Computed values

Within PET-OMAD-S (machine-learned potential), NbZr4C3N2 in R-3m, #166 is found to have a cell volume V (hexagonal axes) of 359.5 Å³ and a number of atoms in the cell of 30.
PdCuV6 in Pm-3, #200 was studied in SevenNet-0 (machine-learned potential), where its cell volume V (Z = 1) equals 108.5 Å³.
Within r²SCAN+rVV10, cesium strontium trifluoride (CsSrF3) in Pnma, #62 is found to have a cell volume V of 420.4 Å³, a number of formula units Z of 4 and a volume per atom of 21.02 Å³.
thorium oxide telluride (ThOTe) in P4/nmm, #129 was studied in DFT-r2SCAN, where its cell volume V equals 146.4 Å³ and its number of formula units Z equals 2.